Simulation summary

Crystal & Symmetry & System & Functional & Result \\
\hline
Sc3Pt4Al7 & C2/m & - & r²SCAN & C44 73.2 GPa; C55 31.0 GPa; C66 45.5 GPa; C15 -13.0 GPa; C25 -0.4 GPa; C35 -0.7 GPa \\
Cu3RuSc4 & P4/mmm, #123 & - & r²SCAN & bulk elastic modulus 106 GPa \\
TlRh5S8 & P-1 & - & HSE & calculated energy gap 1.25 eV \\
double perovskite NbYSr2O6 & - & for T = 600 K & r²SCAN & median free path of the heat carriers 11 nm; median velocity of the phonons responsible for heat conduction 3.1 km/s; median τph (heat carriers) 2.7 ps \\